First-principles data

Within DFT-r2SCAN, CuGeAsS (space group Pmm2) is found to have a cell volume of 81.12 Å³ and a number of atoms in the cell of 4.